DFT results

When MnCu4In [P63mc] is calculated with r2SCAN, with independent particles, the film extinction coefficient at 365 nm is 2.66 and the n (film, λ = 365 nm) is 1.74. We ran r2SCAN, with independent particles on CoHf<sub>3</sub>Ge<sub>3</sub> [C2/m, No. 12] and found that its film extinction coefficient at 365 nm is 2.35 and its n (film, λ = 365 nm) is 3.02.